Simulation summary

Ca2 Mo1 O6 Y1 (C2/m); r2SCAN+U shifted to the HSE06 gap; n$_∞$ 2.15; high-frequency dielectric constant 4.60; real part of the complex refractive index at 589 nm 2.25; long-wavelength Δn 0.093; Δn at 589 nm 0.112; direct optical absorption onset E$_{onset}$ at 1 μm⁻¹ 2.75 eV
In2NbCl6 (P21/c); r2SCAN+rVV10 shifted to the HSE06 gap; n$_∞$ 2.21; high-frequency dielectric constant 4.89; real part of the complex refractive index at 589 nm 2.24; long-wavelength Δn 0.110; Δn at 589 nm 0.542; direct optical absorption onset E$_{onset}$ at 1 μm⁻¹ 1.62 eV
Sr2PdRhO6 (C2/m); r2SCAN shifted to the HSE06 gap; n$_∞$ 3.95; high-frequency dielectric constant 15.6; real part of the complex refractive index at 589 nm 4.17; long-wavelength Δn 0.523; Δn at 589 nm 0.521; direct optical absorption onset E$_{onset}$ at 1 μm⁻¹ 1.34 eV
Ag1 F3 K2 (Immm); r2SCAN shifted to the HSE06 gap; n$_∞$ 1.52; high-frequency dielectric constant 2.30; real part of the complex refractive index at 589 nm 1.53; long-wavelength Δn 0.015; Δn at 589 nm 0.018; Abbe no. 59
Ba1 O16 Ta6 (Amm2); r2SCAN shifted to the HSE06 gap; n$_∞$ 2.15; high-frequency dielectric constant 4.61; real part of the complex refractive index at 589 nm 2.21; long-wavelength Δn 0.214; Δn at 589 nm 0.251; Abbe no. 25
Ag1 Cu1 Ge1 Hg1 S4 (I$\bar{4}$); r2SCAN shifted to the HSE06 gap; n$_∞$ 2.85; high-frequency dielectric constant 8.14; real part of the complex refractive index at 589 nm 3.06; long-wavelength Δn 0.008; Δn at 589 nm 0.003; direct optical absorption onset E$_{onset}$ at 1 μm⁻¹ 1.06 eV
Cl3 Ga1 Li1 (Pnma); r2SCAN shifted to the HSE06 gap; n$_∞$ 1.80; high-frequency dielectric constant 3.25; real part of the complex refractive index at 589 nm 1.84; long-wavelength Δn 0.014; Δn at 589 nm 0.012; Abbe no. 31
Cl3 Fr1 Yb1 (Pm$\bar{3}$m); r2SCAN+rVV10 shifted to the HSE06 gap; n$_∞$ 1.74; high-frequency dielectric constant 3.04; real part of the complex refractive index at 589 nm 1.79; Abbe no. 19; direct optical absorption onset E$_{onset}$ at 1 μm⁻¹ 3.36 eV; calculated energy difference ΔE (absorption onset minus band gap) 0.46 eV
Ba4SrHf5O15 (R-3m); r2SCAN shifted to the HSE06 gap; n$_∞$ 2.00; high-frequency dielectric constant 4.01; real part of the complex refractive index at 589 nm 2.04; long-wavelength Δn 0.001; Δn at 589 nm 0.001; Abbe no. 42
K2BaBiH (P4/mmm); r2SCAN+rVV10 shifted to the HSE06 gap; n$_∞$ 2.74; high-frequency dielectric constant 7.52; real part of the complex refractive index at 589 nm 3.17; long-wavelength Δn 0.401; Δn at 589 nm 0.382; direct optical absorption onset E$_{onset}$ at 1 μm⁻¹ 1.16 eV
Bi6MgO8(SO4)2 (C2); r2SCAN shifted to the HSE06 gap with spin–orbit coupling; n$_∞$ 2.08; high-frequency dielectric constant 4.31; real part of the complex refractive index at 589 nm 2.14; long-wavelength Δn 0.133; Δn at 589 nm 0.153; Abbe no. 23
Ba1 Hg1 S4 Sn1 (Ama2); r2SCAN+rVV10 shifted to the HSE06 gap; n$_∞$ 2.34; high-frequency dielectric constant 5.48; real part of the complex refractive index at 589 nm 2.48; long-wavelength Δn 0.187; Δn at 589 nm 0.214; Abbe no. 12